| compound | space group | theory | result |
|---|---|---|---|
| Hg2SeTe | No. 121 | Stillinger-Weber (force field) | cell volume V 986.7 Å³; number of atoms in the cell 32 |
| indium orthoniobate | No. 18 | PBEsol | volume of the unit cell 145.1 Å³; number of formula units Z 2 |
| Sn2Sb2Te5 | Cm | r2SCAN | unit cell volume (18 atoms) 611.9 Å³ |
| Pd7SnSi2 | I4/mmm | r2SCAN | unit-cell volume (Z = 2) 311.0 Å³ |
| V3Zn6AlGa2 | No. 12 | r2SCAN+SOC | unit-cell volume 328.8 Å³; number of atoms in the cell 24; volume per atom 13.70 Å³ |
| Ba2SnSi2O8 | No. 100 | r2SCAN+U | volume of the unit cell (26 atoms) 390.5 Å³ |
| AlSiCN | No. 156 | r2SCAN | unit-cell volume (4 atoms) 41.48 Å³ |
| epsilon-FeSi-type nickel monosilicide | - | PBE | unit cell volume 92.24 Å³; number of formula units Z 4 |
| Cu3NiSe2S2 | No. 35 | r2SCAN | conventional cell volume (Z = 2) 310.6 Å³ |
| Na2MoO3(SeO3) | No. 173 | r2SCAN+U | cell volume V (20 atoms) 296.0 Å³ |
| sillenite bismuth silicon oxide | - | HSE06+D3 | unit-cell volume (Z = 2) 997.3 Å³; volume per atom 15.11 Å³ |
| AgAu2PdIn2 | No. 156 | r2SCAN | volume of the unit cell 109.4 Å³; number of atoms in the cell 6 |